Simulation summary

With DFT (PBEsol), we obtain for intermetallic Hf₂W in C2/m a cell volume (Z = 4) of 231.1 Å³.
Calculations on FeB-type TiB with DFT (PBEsol) yield a cell volume (8 atoms) of 83.20 Å³.
Calculations on MgCdSTe in R3m with PET-MAD-S 1.6 (machine-learned potential) yield a conventional cell volume (hexagonal axes) of 344.9 Å³ and a number of formula units Z of 3.
Calculations on SiN2O7 in Pc with r2SCAN+rVV10 yield a cell volume V (Z = 8) of 1041 Å³ and a volume per atom of 13.01 Å³.
With DFT (PBEsol), we obtain for corundum-type V₂O₃ (remark: doubtful) a unit cell volume (hexagonal axes) of 280.9 Å³ and a number of atoms in the cell of 30.
With DFT (PBEsol), we obtain for Mo2N in I41/amd a conventional cell volume (12 atoms) of 140.9 Å³.
Calculations on HfNi₂Si₂ (hafnium nickel silicide) in I4/mmm with PET-OMat-S (machine-learned potential) yield a unit cell volume of 135.3 Å³ and a number of atoms in the cell of 10.
Calculations on PdCuAsO in P4/nmm with r2SCAN+SOC yield a unit cell volume of 131.8 Å³, a number of atoms in the cell of 8 and a volume per atom of 16.47 Å³.